{"compound": "AlCoGd3S7", "space_group": "P63, hexagonal", "method": "DFT-r2SCAN", "unit cell volume (24 atoms) [Å³]": 499.9}
{"compound": "Ce2PI2", "space_group": "P-3m1, trigonal", "method": "r²SCAN+D4", "unit-cell volume [Å³]": 173.6, "number of formula units Z": 1, "volume per atom [Å³]": 34.71}
{"compound": "VScGe2", "space_group": "Pmn21, orthorhombic", "method": "PET-OMat-S (machine-learned potential)", "volume of the conventional unit cell [Å³]": 134.9, "number of atoms in the cell": 8, "volume per atom [Å³]": 16.86}
{"compound": "Al2InCa5", "space_group": "I4/mcm, tetragonal", "method": "DFT-r2SCAN", "unit-cell volume (32 atoms) [Å³]": 1015}
{"compound": "NiAs-type AlAs", "space_group": "P63/mmc, hexagonal", "method": "DFT-r2SCAN", "cell volume V [Å³]": 72.26, "number of atoms in the cell": 4, "volume per atom [Å³]": 18.06}
{"compound": "AlB3N4", "space_group": "Imm2, orthorhombic", "method": "GFN1-xTB (tight binding)", "remark": "doubtful: it relaxed to a cell whose proportions differ from the given one's by over 8%", "conventional cell volume (Z = 2) [Å³]": 184.8}
{"compound": "VKOF3", "space_group": "Aea2, orthorhombic", "method": "r²SCAN+rVV10", "volume of the conventional unit cell (Z = 4) [Å³]": 386.9}
{"compound": "AlTa3", "space_group": "Cmcm, orthorhombic", "method": "r²SCAN+rVV10", "unit cell volume (Z = 4) [Å³]": 275.2, "volume per atom [Å³]": 17.20}
{"compound": "Sb3Se2", "space_group": "C2/m, monoclinic", "method": "r²SCAN+rVV10", "cell volume [Å³]": 279.4, "number of atoms in the cell": 10, "volume per atom [Å³]": 27.94}
{"compound": "PbLuO2F", "space_group": "Pnma", "method": "r²SCAN+rVV10", "volume of the unit cell [Å³]": 354.2, "number of formula units Z": 4}
{"compound": "BeCuPt2", "space_group": "Fm-3m, cubic", "method": "DFT-PBEsol", "cell volume [Å³]": 197.1, "number of atoms in the cell": 16}
{"compound": "Tc2MnCaO6", "space_group": "P42/nmc, tetragonal", "method": "r²SCAN+U", "unit cell volume [Å³]": 448.8, "number of atoms in the cell": 40, "volume per atom [Å³]": 11.22}